Li2MgAl2S5 in P2_1, no. 4
functional: r2SCAN
cell volume (20 atoms): 408.4 Å³

YGe2 in Cmcm, no. 63
functional: r2SCAN
cell volume (12 atoms): 257.9 Å³

SnGePb14 in P-4m2, no. 115
functional: PBE
cell volume: 675.0 Å³
number of formula units Z: 1

rock-salt SiC in Fm-3m, no. 225
functional: PBE+D3
cell volume: 65.68 Å³
number of atoms in the cell: 8

MgTi2VN4 in I-4m2
functional: PBEsol
cell volume: 145.6 Å³
number of formula units Z: 2
volume per atom: 9.100 Å³

CaAg2SiSe2S2 in C2, no. 5
functional: MACE-MPA-0 (machine-learned potential)
cell volume (Z = 2): 365.5 Å³

Pb2LaNbO6 in C2/m
functional: PBEsol
cell volume: 304.6 Å³
number of formula units Z: 2
volume per atom: 15.23 Å³

Cs2CdH4 in I4/mmm, no. 139
functional: WC
cell volume: 269.9 Å³
number of atoms in the cell: 14

TiBeSi in P6_3/mmc, no. 194
functional: r2SCAN
cell volume (Z = 2): 75.48 Å³

CuIn5S8 in F-43m
functional: r2SCAN
cell volume: 1235 Å³
number of formula units Z: 4
volume per atom: 22.05 Å³

Sc3TiB8 in P6/mmm, no. 191
functional: r2SCAN
cell volume (12 atoms): 115.7 Å³

TlAgI3 in P2_1/m, no. 11
functional: r²SCAN+rVV10
cell volume: 355.9 Å³
number of atoms in the cell: 10

CaMn2O4 in Cmcm, no. 63
functional: r²SCAN+U
cell volume (Z = 4): 299.0 Å³

MgPd2Zn3 in P6/mmm, no. 191
functional: r²SCAN+rVV10
cell volume: 95.04 Å³
number of formula units Z: 1
volume per atom: 15.84 Å³

TiNbC2 in R-3m, no. 166
functional: PET-MAD-S 1.6 (machine-learned potential)
cell volume (hexagonal axes): 128.7 Å³
number of atoms in the cell: 12

rhombohedral Bi
functional: PET-MAD-S 1.6 (machine-learned potential)
cell volume (hexagonal axes, 6 atoms): 220.8 Å³

La2AlSi in Amm2
functional: r2SCAN
cell volume (16 atoms): 439.3 Å³
volume per atom: 27.46 Å³

hexagonal YAlO3 in P6_3/mmc, no. 194
functional: RPBE
cell volume: 122.9 Å³
number of formula units Z: 2
volume per atom: 12.29 Å³

CsCdInTe3 in C2/c, no. 15
functional: PBEsol
cell volume: 3804 Å³
number of formula units Z: 16

Rb2SrCdSb2 in P-4m2, no. 115
functional: HSE06
cell volume (Z = 1): 236.3 Å³
volume per atom: 39.38 Å³

UAsTe in P4/nmm
functional: LDA
cell volume: 140.0 Å³
number of formula units Z: 2
volume per atom: 23.34 Å³

TaS2Br2 in P-1, no. 2
functional: r²SCAN+rVV10
cell volume (Z = 2): 243.5 Å³

Na4Mn3Sb2O10 in P-1, no. 2
functional: r²SCAN+U
cell volume (Z = 1): 228.2 Å³

MnP-type PdSi
functional: r2SCAN
cell volume (8 atoms): 118.4 Å³

SmCu2Ge2 in I4/mmm, no. 139
functional: HISS
remark: not the ground state
cell volume (10 atoms): 181.2 Å³

Cs4GaVCl12 in R-3m, no. 166
functional: PBEsol
cell volume (hexagonal axes, 54 atoms): 1572 Å³

Sr2PdPtSn4 in Amm2, no. 38
functional: r2SCAN
cell volume: 405.4 Å³
number of atoms in the cell: 16

Si3CGe2 in P3m1, no. 156
functional: PW91
cell volume (Z = 1): 108.3 Å³

MgZnSi2O6 in R3, no. 146
functional: PBEsol
cell volume (hexagonal axes): 268.1 Å³
number of formula units Z: 3

K2LiBaCl5 in I4/mcm, no. 140
functional: PBE
cell volume: 963.4 Å³
number of formula units Z: 4

InN in F-43m, no. 216
functional: MACE-MPA-0 (machine-learned potential)
cell volume: 129.7 Å³
number of atoms in the cell: 8

Ca2La2CuAgO8 in Amm2, no. 38
functional: MACE-MPA-0 (machine-learned potential)
cell volume (Z = 2): 382.0 Å³